Calculated properties

NC–Si–O–Si(NH)–Cl dimers at +1.5% strain; VASP (PBE, half hole); ΔBE(N 1s): -0.94 eV; Si 2p core-level shift of the right atom: 1.63 eV
H–Si–NH–Si(O)(O)–PH2 dimers at −1% strain; Quantum ESPRESSO (PBE, equivalent core); ΔBE(N 1s): -0.15 eV